{"formula": "LuLi2GaS4", "sg": "I-4", "xc": "PET-OMat-S (machine-learned potential)", "G_Hill [GPa]": 13.97, "Young's modulus (Voigt–Reuss–Hill average) [GPa]": 37.35, "c11 [GPa]": 49.85, "c12 [GPa]": 29.14, "c13 [GPa]": 33.39, "c33 [GPa]": 53.09}
{"formula": "Mg2SnSiN4", "sg": "I-42m", "xc": "PET-OMAD-S+D3(BJ) (machine-learned potential)", "G_Hill [GPa]": 79.25, "Young's modulus (Voigt–Reuss–Hill average) [GPa]": 203.7, "c11 [GPa]": 214.2, "c12 [GPa]": 148.1, "c13 [GPa]": 116.4, "c33 [GPa]": 234.6}
{"formula": "ScPtAl", "sg": "Pnma", "xc": "SevenNet-l3i5 (machine-learned potential)", "G_Hill [GPa]": 20.29, "Young's modulus (Voigt–Reuss–Hill average) [GPa]": 57.86, "Poisson's ratio (Hill)": 0.426, "longitudinal acoustic velocity (polycrystalline average) [km s⁻¹]": 4.351, "S-wave velocity of the polycrystalline material [km s⁻¹]": 1.565, "Θ_D (elastic) [K]": 202.6}
{"formula": "CrV2ZnN", "sg": "P4/mmm", "case": "in the CrFe2ZnN lattice", "xc": "SevenNet-0 (machine-learned potential)", "G_Hill [GPa]": 62.52, "Young's modulus (Voigt–Reuss–Hill average) [GPa]": 177.1, "c11 [GPa]": 637.4, "c12 [GPa]": 328.4, "c13 [GPa]": 230.7, "c33 [GPa]": 424.6}